DFT results

Compound  Space group  Case  Functional  Magnetic moment [μB per atom]
U2CoS5  C2/c  +1.5% biaxial strain in the (001) plane  PBEsol+SOC  0.42